- BaBi$_{2}$O$_{6}$ (space group P$\bar{3}$1m): r2SCAN unit cell volume 157.6 Å³, number of formula units Z 1, volume per atom 17.51 Å³
- LiIn$_{3}$P$_{2}$Te$_{2}$ (space group P$\bar{4}$m2): HSEsol unit cell volume 225.0 Å³, number of atoms in the cell 8, volume per atom 28.12 Å³
- B1 TaC: r2SCAN unit cell volume 88.93 Å³, number of atoms in the cell 8
- MgZnSe2 (space group Pmn21): r2SCAN unit cell volume 181.2 Å³, number of formula units Z 2
- Ta$_{3}$WO$_{6}$ (space group R3): HSE12 unit cell volume (hexagonal axes) 333.7 Å³, number of atoms in the cell 30
- Cs$_{2}$InCrCl$_{6}$ (space group Fm$\bar{3}$m): PET-OMat-S (machine-learned potential) (remark: not the ground state) unit cell volume (Z = 4) 1264 Å³, volume per atom 31.61 Å³
- Heusler Ru$_{2}$TiSn: r2SCAN unit cell volume (16 atoms) 244.6 Å³
- Co$_{3}$Pt$_{2}$ (space group P$\bar{3}$m1): EAM (force field) unit cell volume 129.0 Å³, number of atoms in the cell 10, volume per atom 12.90 Å³
- Mg$_{2}$AgCd (space group Fm$\bar{3}$m): PET-MAD-S 1.6 (machine-learned potential) unit cell volume 304.8 Å³, number of formula units Z 4
- Dy$_{2}$CrSbO$_{7}$ (space group Imma): PBE+U unit cell volume 545.6 Å³, number of atoms in the cell 44, volume per atom 12.40 Å³
- CaCdZn$_{2}$O$_{4}$ (space group P3m1): LDA unit cell volume 110.5 Å³, number of formula units Z 1
- Ag$_{4}$AlGa$_{3}$Te$_{8}$ (space group P1): PET-OMat-S (machine-learned potential) unit cell volume 497.4 Å³, number of atoms in the cell 16
- Ga3Al2N2Sb3 (space group Cm): PBEsol unit cell volume 398.0 Å³, number of formula units Z 2
- CaCdRuZn₃ (space group R3m, No. 160): r2SCAN unit cell volume (hexagonal axes) 309.7 Å³, number of formula units Z 3, volume per atom 17.21 Å³
- ZnCdSeTe (space group Pmm2): PBE unit cell volume 117.8 Å³, number of atoms in the cell 4
- Li$_{2}$CuUO$_{4}$ (space group I$\bar{4}$m2): r²SCAN+U unit cell volume 170.9 Å³, number of formula units Z 2
- KLaSnRuO$_{6}$ (space group F$\bar{4}$3m): PBEsol unit cell volume 504.4 Å³, number of formula units Z 4
- Mg$_{3}$V$_{2}$O$_{8}$ (space group Cmce): PBEsol unit cell volume 573.2 Å³, number of formula units Z 4
- NaNbB$_{2}$O$_{6}$ (space group Cc): r2SCAN unit cell volume (Z = 4) 537.6 Å³
- Na$_{3}$CuTa$_{2}$Sb$_{2}$O$_{12}$ (space group P4$_{2}$/n): r2SCAN unit cell volume 452.8 Å³, number of atoms in the cell 40
- Zr$_{2}$GeSiO$_{8}$ (space group Cmmm): PBE unit cell volume 263.9 Å³, number of atoms in the cell 24
- AgCu$_{3}$Sn$_{3}$ (space group I4mm): MACE-MPA-0 (machine-learned potential) unit cell volume 268.2 Å³, number of atoms in the cell 14
- S (space group I41/acd): r²SCAN+D4 unit cell volume (16 atoms) 422.2 Å³
- Zr$_{6}$PtPd (space group Pm$\bar{3}$): r2SCAN unit cell volume (Z = 1) 162.6 Å³
- InPbS$_{2}$ (space group P4/mmm): MACE-MPA-0 (machine-learned potential) unit cell volume 100.6 Å³, number of atoms in the cell 4
- CaF$_{2}$ (space group P6$_{3}$/mmc): SevenNet-0 (machine-learned potential) unit cell volume (6 atoms) 76.48 Å³
- MgCd$_{3}$Po$_{4}$ (space group P$\bar{4}$3m): r2SCAN unit cell volume 304.7 Å³, number of formula units Z 1, volume per atom 38.08 Å³
- Cr2Ni3Pt3 (space group Fmmm): MACE-MPA-0 (machine-learned potential) unit cell volume 428.6 Å³, number of formula units Z 4
- LiLuS$_{2}$ (space group I4$_{1}$/amd): PBEsol unit cell volume 300.3 Å³, number of atoms in the cell 16
- SrAgP (space group P6$_{3}$/mmc): r2SCAN unit cell volume 139.9 Å³, number of atoms in the cell 6, volume per atom 23.31 Å³
- CsRbGeF$_{6}$ (space group P312): r2SCAN unit cell volume 196.9 Å³, number of atoms in the cell 9
- wadeite-type K$_{2}$Si$_{4}$O$_{9}$: MACE-MPA-0 (a learned potential that was trained on PBE), at its own relaxed structure and not DFT's unit cell volume 373.5 Å³, number of formula units Z 2